crystal	space group	method	result
barium zincate	P3<sub>1</sub>21, No. 152	Hartree-Fock	unit cell volume (12 atoms) 211.4 Å³
As<sub>4</sub>HgMgPb<sub>2</sub>	C2, No. 5	PBEsol	unit-cell volume 470.2 Å³; number of atoms in the cell 16